Simulation summary

Within r2SCAN+rVV10, Sr2CuAu3Sb4 in P-4m2 is found to have a calculated band gap in the presence of spin-orbit coupling of 0.00 eV. Within rev-vdW-DF2, the (110) face of InGaSb2 in Pmc21 (11.6 Å film) is found to have a surface ionisation energy of 4.6 eV. Rb3La3USe8 in R-3m was studied in r2SCAN+rVV10, where its cell volume per atom equals 35 Å3/atom. Within r²SCAN, Zn2Mn2Nb2O9 in P-3c1 is found to have a crystal density of 5.64 g/cm3, a ΔE vs. competing phases of 41 meV/atom and an energy of cohesion of 5.50 eV per atom. Within r2SCAN+rVV10, Mg2TlSn2As5 in C222 is found to have an enthalpy of formation of -0.3 eV per atom. Sb2AlNAs2 in P3m1 was studied in r2SCAN+SOC, where its enthalpy of formation equals 0.3 eV per atom. Within PBEsol, Ba4CaTe5 in I4/mmm (+0.8% biaxial strain in the (110) plane) is found to have a lowest zone-center optical phonon frequency (negative if imaginary) of 25.32 cm⁻¹. CuMgZn2S4 in I-42m was studied in r²SCAN, where its closest Cu–S contact distance equals 2.29 Å, its closest Zn–S contact distance equals 2.33 Å and its closest Mg–S contact distance equals 2.44 Å. LaYO2(O2) in Cm (at 600 K) was studied in r²SCAN, where its upper cut-off frequency enclosing 50% of the integrated spectral thermal conductivity κ(ω) for 100 nm grains equals 90 cm⁻¹ and its upper cut-off frequency enclosing 90% of the integrated spectral thermal conductivity κ(ω) for 100 nm grains equals 203 cm⁻¹. SrCu2Si in R-3m was studied in r²SCAN, where its density of states at the Fermi level equals 0.30 per eV per atom. YOs2GeAs in I4mm was studied in PBEsol, where its cell volume per atom equals 17 Å3/atom. C18H24FeN14O6 in R-3 was studied in r2SCAN+rVV10 shifted to the HSE06 gap, where its n(0) equals 1.71, its electronic dielectric constant equals 2.93, its refractive index at 589 nm equals 1.74, its zero-frequency electronic birefringence Δn(0) equals 0.023, its optical birefringence at 589 nm equals 0.029 and its ν_d equals 28. HfTi2Pd4Sb4 in I-42m (at 300 K) was studied in r²SCAN, where its percentage ratio of third-order to harmonic forces under classical thermal sampling equals 16, its percentage contribution of four-phonon processes to the scattering of heat-carrying phonons equals 4 and its wave-like tunneling share of κ_L in percent equals 1. Within r2SCAN, quasi-harmonic to first order, CuNb3O8 in P21/c is found to have an average linear CTE at 300 K (r2SCAN) of 9.5 ×10⁻⁶ K⁻¹, a r2SCAN average linear TEC in the range 300–1000 K of 10.5 ×10⁻⁶ K⁻¹, a r2SCAN Grüneisen parameter γ at 300 K of 1.39 and a (∂P/∂T)_V at 300 K (r2SCAN) of 3.81 MPa/K. Th2PON in P3m1 was studied in r²SCAN, where its 6d-projected electron count per Th site in the occupied bands equals 1.9, its normalized first moment of the occupied Th 6d projected density of states about the VBM equals -3.17 eV, its 5f-projected electron count per Th site in the occupied bands equals 0.6, its normalized first moment of the occupied Th 5f projected density of states about the VBM equals -1.78 eV, its 3p-projected electron count per P site in the occupied bands equals 3.8 and its normalized first moment of the occupied P 3p projected density of states about the VBM equals -1.12 eV. C14H19NO3 in P21 was studied in r2SCAN+rVV10, where its enthalpy of formation equals -0.2 eV per atom. Within r²SCAN, Ti3Pd3Au2 in P4/mmm is found to have a ⟨V_Bader⟩(Ti) of 9.9 Å^3, a ⟨V_Bader⟩(Pd) of 19.1 Å^3 and a ⟨V_Bader⟩(Au) of 20.4 Å^3. Within r²SCAN, YScPd4Al2 in P-6m2 is found to have a PDOS(E_F) of yttrium 4d orbitals per eV per atom of Y of 0.76, a PDOS(E_F) of scandium 3d orbitals per eV per atom of Sc of 0.80, a PDOS(E_F) of palladium 4d orbitals per eV per atom of Pd of 0.15 and a PDOS(E_F) of aluminum 3p orbitals per eV per atom of Al of 0.75. Cd3Hg2Zn3S8 in P3m1 (-0.5% uniaxial strain along [0001]) was studied in r²SCAN, where its average transverse strain equals 0.167 %. Pd4TlAs3 in Imm2 was studied in r²SCAN, where its enthalpy of formation equals -0.3 eV per atom. Within r²SCAN, Ag3SiS4 in Pmn21 is found to have an unscreened free-electron (Drude) plasma energy of 1.70 eV, a smallest eigenvalue of the unscreened plasma frequency tensor of 1.17 eV, a lowest volume plasmon energy E_p of 15.83 eV, a solar absorptance α_s (opaque) of 78 %, a T_vis of a 10 nm film of 90 % and a hyperbolic bandwidth of 0.00 eV. The F_Se defect in Cs3B6H12Se4Br in P63mc (site 6c at 0.23 0.77 0.6, in equilibrium with the phases into which the crystal would decompose) was studied in r2SCAN with HSE06 band edges, where its energy of formation for net charge +1 with the electron chemical potential at the VBM equals 0.96 eV, its energy of formation for net charge 0 with the electron chemical potential at the VBM equals 2.52 eV and its energy of formation for net charge -1 with the electron chemical potential at the VBM equals 4.97 eV. C4N5S3 in P-1 (at 4.5 GPa) was studied in r2SCAN+D3(BJ), where its near-Fermi-level density of states (DOS, window half-width ≈ 0.4 eV) equals 0.144 states/eV per atom. Within r²SCAN, NaPbAlF6 in P-31c is found to have an energy above the ground-state hull of 20 meV/atom, an energy of cohesion of 4.67 eV per atom, a crystal density of 4.82 g/cm3 and a formation enthalpy with spin-orbit coupling of -3.211 eV per atom. La4SbAs2P in P2/m was studied in r2SCAN+rVV10, where its (ρλ)_max (worst transport axis) equals 625 ×10⁻¹⁶ Ω m². TlRh(SO4)2 in C2/m was studied in r²SCAN, where its cell volume per atom equals 14 Å3/atom. Mg14SnBi in Amm2 was studied in r²SCAN, where its PDOS(E_F) of tin 5s orbitals per eV per atom of Sn equals 0.049, its PDOS(E_F) of tin 5p orbitals per eV per atom of Sn equals 0.46, its PDOS(E_F) of bismuth 6s orbitals per eV per atom of Bi equals 0.027 and its PDOS(E_F) of bismuth 6p orbitals per eV per atom of Bi equals 0.32. Within vdW-DF2, InGa5PSb5 in P3m1 is found to have a cell volume per atom of 32 Å3/atom. Within r2SCAN+SOC, electrons in CaCdGe in P-62m (remark: The undoped crystal's own electrons and holes change the coefficient by 10 μV/K or more up to 10²⁰ per cm³ at 300 K, up to 10²⁰ at 600 K and up to 10²⁰ at 900 K, and the second set's often at heavier doping and lower temperature too. Those values hang on the overlap, and on giving electrons and holes the same relaxation time. r2SCAN can close a real gap. HSE06 gives these bands no gap) is found to have a maximum S²σ/τ at 300 K of 34 ×10¹⁰ W/(m K² s), a maximum S²σ/τ at 600 K of 70 ×10¹⁰ W/(m K² s) and a maximum S²σ/τ at 900 K of 92 ×10¹⁰ W/(m K² s). Within HSE06, the Mg_In defect in In3AsSe6 in P-1 (site 2i at 0.35 0.64 0.64) (remark: further charges may be stable) is found to have a charge-state transition level (+/-) referenced to the VBM of 0.16 eV and a charge-state transition level (+/-) under the CBM of 1.25 eV. Within r²SCAN, NiIrVS4 in Imma is found to have a free-carrier plasma frequency of 1.94 eV, an rms electron group velocity at E_F of 2.11 ×10⁵ m/s, a ρλ of 29.9 ×10⁻¹⁶ Ω m², a smallest principal plasma frequency of 1.86 eV, a largest principal plasma frequency of 2.04 eV and a ρλ along the most favorable axis of 28.5 ×10⁻¹⁶ Ω m². Within r²SCAN, the (110) face of RbLiCuAlSnS5 in P2221 (remark: perhaps lowered by a distortion) is found to have a surface energy per unit area of 0.6 J/m^2.